Calculated properties

Crystal	Space group	System	Theory	Remark	Calculated gap at face [eV]
MgAl10O16(11-20) surface	R3m	outermost layer a half-occupied layer of Al4O8, subsurface MgAl6O8	r²SCAN	-	3.78
Ba2V2O7(100) surface	P-1	outermost layer a half-occupied layer of O, subsurface O	r²SCAN	-	3.43
MgNiO3(0001) surface	R-3	outermost layer Mg, subsurface 3 O	r2SCAN+U	-	1.39
Mg2Si2AsP3	C2	(001) surface, ending in half a plane of As over Mg	r²SCAN	-	1.12
Ho(TeO3)Cl(010) surface	Pnma	outermost layer O, subsurface HoTeOCl	r²SCAN	4f levels left out	4.21
BaH2TeO2F4	Pmn21	(110) surface, ending in half a plane of H2F2 over F	r²SCAN	-	4.79
Ca3Ge2P4(10-1) surface	P2_1/c	outermost layer Ge, subsurface GeP	r²SCAN	-	1.00
La(H2PO2)3·H2O(1-10) surface	P-1	outermost layer H, subsurface H2O, PO, 2 H, O, PO, H, LaP and 2 O	r2SCAN+rVV10	-	5.74
FeCrO3	R-3	(0001) surface, ending in Fe over 3 O	r2SCAN+U	-	1.71
Bi2SeS2(011) surface	Immm	outermost layer S, subsurface Bi	r2SCAN+rVV10	-	1.05
Sr3V2H2O5(103) surface	Immm	outermost layer a half-occupied layer of O, subsurface Sr	r²SCAN	-	0.48
BaZrSiO5(130) surface	C2/c	outermost layer 2 O, subsurface O	r²SCAN	-	3.45
MnFeTe2	P-4m2	(001) surface, ending in Te over MnFe	r2SCAN+rVV10	-	0.64
βII-Li2ZnSiO4(010) surface	-	outermost layer Li2O2, subsurface ZnSiO	r²SCAN	-	4.43